r2SCAN meta-GGA run on Ag3Zr3S8 (space group R-3m, rhombohedral) finished: lightness (L*) = 63, CIE 1976 a* coordinate = -1, CIE 1976 b* coordinate = -5, CIELAB chroma = 5
r2SCAN meta-GGA run on Zr3IrPdAuZn3 (space group P-6, hexagonal) finished: lightness (L*) = 80, CIE 1976 a* coordinate = -3, CIE 1976 b* coordinate = 1, CIELAB chroma = 3
r2SCAN+rVV10 run on Y4As2PTe (space group P2/m, monoclinic) finished: lightness (L*) = 63, CIE 1976 a* coordinate = -1, CIE 1976 b* coordinate = -4, CIELAB chroma = 4
r2SCAN meta-GGA run on TaRuOsAl (space group F-43m, cubic) finished: lightness (L*) = 77, CIE 1976 a* coordinate = 0.00, CIE 1976 b* coordinate = -3, CIELAB chroma = 3
r2SCAN meta-GGA run on LaY5Ag4 (space group P4/mmm, tetragonal) finished: lightness (L*) = 79, CIE 1976 a* coordinate = 0.00, CIE 1976 b* coordinate = 8, CIELAB chroma = 8
r2SCAN meta-GGA run on Ca3PtGa3Sn2 (space group P-62m, hexagonal) finished: lightness (L*) = 81, CIE 1976 a* coordinate = -5, CIE 1976 b* coordinate = 6, CIELAB chroma = 8
r2SCAN meta-GGA run on CaRh2Sn2 (space group I4/mmm, tetragonal) finished: lightness (L*) = 74, CIE 1976 a* coordinate = 3, CIE 1976 b* coordinate = 3, CIELAB chroma = 4
r2SCAN meta-GGA run on LaRh3BP (space group Cmcm, orthorhombic) finished: lightness (L*) = 74, CIE 1976 a* coordinate = 0.00, CIE 1976 b* coordinate = 2, CIELAB chroma = 3
r2SCAN+U run on Ba2FeInO6 (space group P4/mmm) finished: lightness (L*) = 52, CIE 1976 a* coordinate = 4, CIE 1976 b* coordinate = -9, CIELAB chroma = 10
r2SCAN meta-GGA run on Mg2HfTaN4 (space group P2/m, monoclinic) finished: lightness (L*) = 41, CIE 1976 a* coordinate = -1, CIE 1976 b* coordinate = -20, CIELAB chroma = 20
r2SCAN meta-GGA run on Ti2CrIr2AgAl2 (space group P-4m2, tetragonal) finished: lightness (L*) = 77, CIE 1976 a* coordinate = -2, CIE 1976 b* coordinate = 5, CIELAB chroma = 5
r2SCAN meta-GGA run on ScZr2Ru4Al (space group R-3m, rhombohedral) finished: lightness (L*) = 74, CIE 1976 a* coordinate = -3, CIE 1976 b* coordinate = 0.00, CIELAB chroma = 3
r2SCAN meta-GGA run on TiMnB4 (space group P6/mmm, hexagonal) finished: lightness (L*) = 78, CIE 1976 a* coordinate = -1, CIE 1976 b* coordinate = 6, CIELAB chroma = 7
r2SCAN+rVV10 run on NiPdNbTe3 (space group P21/m, monoclinic) finished: lightness (L*) = 73, CIE 1976 a* coordinate = -1, CIE 1976 b* coordinate = -1, CIELAB chroma = 1
r2SCAN meta-GGA run on Y2RuAuGa4 (space group Amm2, orthorhombic) finished: lightness (L*) = 77, CIE 1976 a* coordinate = 0.00, CIE 1976 b* coordinate = 3, CIELAB chroma = 3
r2SCAN meta-GGA run on ScAg2Sn (space group Pmmn, orthorhombic) finished: lightness (L*) = 79, CIE 1976 a* coordinate = -1, CIE 1976 b* coordinate = 8, CIELAB chroma = 8